Q: What does r²SCAN give for orthorhombic Bi$_{2}$SrBa (space group Pmma)?
A: The solar absorptivity of a planar surface is 57 %, the localized surface plasmon resonance quality factor −ε$_{1}$/ε$_{2}$ at 555 nm is 0.00, the reflectance (555 nm) is 42 %, the reflectivity difference ΔR between polarisations at λ = 555 nm is 37 points and the ratio of the second-largest to the largest principal plasma energy is 0.13.

Q: What does r2SCAN+rVV10 give for trigonal ZnBaSb (space group P3m1)?
A: The mass per unit volume is 5.90 g/cm3, the energy relative to the most stable decomposition products is 128 meV atom⁻¹, the cohesive energy (E$_{coh}$) is 3.02 eV atom⁻¹ and the density of states at the Fermi level is 0.60 per eV per atom.

Q: What does LDA give for tetragonal TiWC (space group I$\bar{4}$m2)?
A: The E$_{f}$ is -0.42 eV atom⁻¹.

Task: estimate the r2SCAN+U result for orthorhombic manganese(II) oxide (space group Iba2).
Answer: net magnetization 0.00 μ_B/atom

Task: estimate the r2SCAN+rVV10 result for Sm3AgSiSe4S3 (space group P6_3, no. 173).
Answer: volume per atom 22.8 Å^3/atom

Task: estimate the r²SCAN result for BaRhO3 (space group Pm-3m).
Answer: density of states at the Fermi level 0.67 per eV per atom

Task: estimate the r2SCAN+rVV10 result for cubic dysprosium monosulfide (space group Fm$\bar{3}$m).
Answer: volume per atom 20.7 Å^3/atom

Q: What does r2SCAN+rVV10 give for tetragonal BiTl (space group P4/mmm)?
A: The mass per unit volume is 11.08 g/cm3.

Q: What does r²SCAN give for tetragonal Al$_{2}$AuAgSe$_{4}$ (space group I$\bar{4}$)?
A: The volume per atom is 24.4 Å^3/atom.

Task: estimate the PBE0 result for rhombohedral Mn$_{2}$BiLaO$_{6}$ (space group R3).
Answer: volume per atom 12.1 Å^3/atom

Task: estimate the PBEsol result for hexagonal PtBaAs (space group P6$_{3}$/mmc).
Answer: electron-phonon-coupling-weighted log-average phonon energy 8.5 meV, λ$_{L}$ (clean limit) 63 nm, superconducting coherence length in the clean limit 50 nm, superconducting gap variation over the Fermi surface 51 % and λ$_{ep}$⟨(ħω)²⟩ 103 meV²

Task: estimate the r2SCAN+rVV10 result for monoclinic Mg$_{8}$O$_{9}$H$_{2}$ (space group Cm).
Answer: volume per atom 8.8 Å^3/atom

Task: estimate the PBE result for Tl2SnS3 (space group Cmcm) (species: O2, start: crystal).
Answer: energy released on O$_{2}$ uptake 3.78 eV per molecule and first-step O$_{2}$ uptake by mass 10.3 %

Q: What does PBE give for hexagonal TiSiC$_{2}$ (space group P6$_{3}$mc)?
A: The B$_{0}$ is 178 GPa.

Q: What does PBEsol give for Ni2AlSi (space group P4/mmm)?
A: The electrical resistivity of a square nanowire 8 nm wide at 300 K is 19.9 μΩ cm.

Task: estimate the HSEsol result for trigonal ScGaN$_{2}$ (space group P3m1).
Answer: calculated electronic band gap 3.44 eV